Formula & Symmetry & Theory & Result & measured \\
\hline
monoclinic CaPtF6 & C2/m, No. 12 & r²SCAN & energy above the ground-state hull 10 meV per atom; cohesive energy (E_coh) 4.21 eV/atom; theoretical density 4.44 g/cm^3; energy of formation including the spin-orbit interaction -2.598 eV/atom & CaPtF6 (LiSbF6 type, R-3): density = 4.86 g/cm³ (powder) \\
CsKSnTe2Se & P-1 & r2SCAN+rVV10 & energy above the ground-state hull 19 meV per atom; cohesive energy (E_coh) 3.07 eV/atom; theoretical density 4.31 g/cm^3; energy of formation including the spin-orbit interaction -0.917 eV/atom & - \\
Sr2GaTaO6 & Fm-3m & r²SCAN & energy above the ground-state hull 0.0 meV per atom; cohesive energy (E_coh) 6.19 eV/atom; theoretical density 7.05 g/cm^3; energy of formation including the spin-orbit interaction -3.047 eV/atom & - \\
tetragonal MgSO4 & I41/amd, No. 141 & r²SCAN & energy above the ground-state hull 73 meV per atom; cohesive energy (E_coh) 4.72 eV/atom; theoretical density 3.27 g/cm^3 & MgSO4 (phase not stated): cohesive energy = 2708.1 kJ/mol (298.15 K, atomisation enthalpy at 298 K), density = 2.96 g/cm³ \\